Computed values

Q: What does PBEsol+DMFT give for PdPt [Cmmm, orthorhombic] (remark: doubtful: the cells may differ in a second way, such as a distortion that only some of them made, so their differences needn't come from the stated change)?
A: The electronic heat capacity coefficient is 5.582 mJ/(mol K²).

Q: What does PBEsol+DMFT give for Ir5Ni [P-6m2, hexagonal] (in the NiCu5 lattice)?
A: The electronic heat capacity coefficient is 14.136 mJ/(mol K²).

Task: estimate the PBEsol+DMFT result for GePdTi [P-6m2, hexagonal].
Answer: electronic heat capacity coefficient 4.779 mJ/(mol K²)

Task: estimate the PBEsol+DMFT result for Co4InO8 (001) [F-43m, cubic] (4.1 Å slab).
Answer: electronic heat capacity coefficient 88.75 mJ/(mol K²)

Task: estimate the PBEsol+DMFT result for Fe2Mn5 [C2/c, monoclinic].
Answer: electronic heat capacity coefficient 26.117 mJ/(mol K²)

Task: estimate the PBEsol+DMFT result for B19 AuTi [Pmma, orthorhombic] (+0.75% axial strain in the [010] direction).
Answer: electronic heat capacity coefficient 15.806 mJ/(mol K²)

Q: What does PBEsol+DMFT give for Co2NiPt [P3m1, trigonal]?
A: The electronic heat capacity coefficient is 50.92 mJ/(mol K²).

Task: estimate the PBEsol+DMFT result for Ni3Sb2Sn2 (010) [Cm, monoclinic] (4.0 Å slab).
Answer: electronic heat capacity coefficient 8.568 mJ/(mol K²)